Calculated properties

Within DFT (PBEsol), La2Cr4SiGe3C2 (I4mm) is found to have a unit cell volume of 350.9 Å³ and a number of atoms in the cell of 24. Hg4Se3S (P-43m) was studied in PET-OMAD-S (machine-learned potential), where its cell volume V equals 223.4 Å³ and its number of formula units Z equals 1. Within DFT (r2SCAN), Si6MoWCo4 (I4/mmm) is found to have a volume of the conventional unit cell of 277.9 Å³, a number of formula units Z of 2 and a volume per atom of 11.58 Å³. Within r²SCAN+rVV10, orthorhombic TiMnBe intermetallic (Cmcm, No. 63) is found to have a cell volume V (Z = 8) of 298.1 Å³ and a volume per atom of 12.42 Å³. rhombohedral AlGa4P2Sb3 (R3m, No. 160) was studied in PET-OMat-S (machine-learned potential), where its cell volume V (hexagonal axes) equals 790.2 Å³, its number of formula units Z equals 3 and its volume per atom equals 26.34 Å³. Within EAM (force field), orthorhombic Fe3Pd3Ni2 intermetallic (Pmmm, No. 47) is found to have a volume of the conventional unit cell (8 atoms) of 102.8 Å³ and a volume per atom of 12.85 Å³. zinc-blende HgSe (F-43m, No. 216) was studied in r²SCAN+rVV10, where its cell volume (8 atoms) equals 232.0 Å³. tetragonal Ba2IrCuS6 (barium iridium copper sulfide) (I4/m, No. 87) was studied in DFT (PBEsol), where its volume of the conventional unit cell (20 atoms) equals 438.4 Å³. trigonal C2SiZr (P3m1, No. 156) was studied in DFT (r2SCAN), where its conventional cell volume equals 53.47 Å³ and its number of atoms in the cell equals 4. Within DFT-LDA, In2NSb (P-4m2) is found to have a volume of the unit cell (4 atoms) of 90.99 Å³. orthorhombic LaYPtRh intermetallic (Amm2, No. 38) was studied in optPBE-vdW, where its cell volume (Z = 2) equals 187.7 Å³. tetragonal double perovskite Ba2O6TaY was studied in PET-MAD-S 1.6 (machine-learned potential), where its cell volume V (Z = 2) equals 301.7 Å³. monoclinic O22P6V5 (P21/c, No. 14) was studied in r²SCAN+U, where its unit cell volume equals 840.2 Å³ and its number of formula units Z equals 2. tetragonal B18C5N17 (I-4, No. 82) was studied in DFT (PBEsol), where its unit cell volume (Z = 4) equals 942.4 Å³. Within DFT (r2SCAN), rhombohedral CsTcI6 (cesium technetium iodide) (R-3m, No. 166) is found to have a cell volume V (hexagonal axes) of 1074 Å³ and a number of formula units Z of 3. CaHfSiO5 (C2/c) was studied in DFT (r2SCAN), where its unit cell volume (Z = 4) equals 405.4 Å³. Within DFT (PBE), tetragonal GeSi2 (I-4m2, No. 119) is found to have a cell volume of 258.5 Å³ and a number of atoms in the cell of 12. Li2InGaSe4 (I-4) was studied in r²SCAN+rVV10, where its unit cell volume equals 391.2 Å³ and its number of formula units Z equals 2. Within DFT (r2SCAN), orthorhombic Eu2BiInO7 (europium bismuth indium oxide) (Imma, No. 74) is found to have a volume of the unit cell (44 atoms) of 611.6 Å³. Within DFT (r2SCAN), rhombohedral MgCu4P2 (magnesium copper phosphide) (R-3m, No. 166) is found to have a unit cell volume (hexagonal axes) of 286.9 Å³ and a number of atoms in the cell of 21. Hf2Ge (I4/mcm) was studied in PET-OMAD-S (machine-learned potential), where its cell volume V (Z = 4) equals 226.1 Å³. tetragonal ZrPd2Zn3 intermetallic (P4mm, No. 99) was studied in DFT (PBEsol), where its volume of the conventional unit cell equals 90.94 Å³ and its number of formula units Z equals 1. Within r²SCAN+SOC, LaYBi (P4/nmm) is found to have a unit-cell volume (6 atoms) of 196.2 Å³. orthorhombic CrNi2Ga2 intermetallic (Cmmm, No. 65) was studied in DFT (r2SCAN), where its unit-cell volume equals 246.2 Å³, its number of formula units Z equals 4 and its volume per atom equals 12.31 Å³. Within DFT (r2SCAN), tetragonal Ge2PtSiSr (I4mm, No. 107) is found to have a unit cell volume of 198.4 Å³ and a number of formula units Z of 2. Nb5Se8 (C2/m) was studied in r²SCAN+rVV10, where its unit cell volume equals 540.5 Å³ and its number of formula units Z equals 2. Within PET-OMat-S (machine-learned potential), monoclinic Be2CdSe3TeZn (Cm, No. 8) is found to have a volume of the unit cell of 367.9 Å³ and a number of formula units Z of 2. Within PET-MAD-S 1.6 (machine-learned potential), tetragonal Fr2I5NbSe (I4mm, No. 107) is found to have a unit-cell volume of 766.7 Å³ and a number of atoms in the cell of 18. tetragonal CsKLi2S2 (cesium potassium lithium sulfide) (P4mm, No. 99) was studied in DFT-LDA, where its unit cell volume (6 atoms) equals 134.4 Å³. SrZn2P2 (P-3m1) was studied in DFT (PBEsol), where its volume of the unit cell (5 atoms) equals 99.75 Å³. Within SCAN, zinc-blende GeSi (F-43m, No. 216) is found to have a cell volume of 169.0 Å³ and a number of atoms in the cell of 8. Within PET-OMAD-S (machine-learned potential), Ca2Zn3Al (Cm) is found to have a unit cell volume of 246.6 Å³ and a number of atoms in the cell of 12.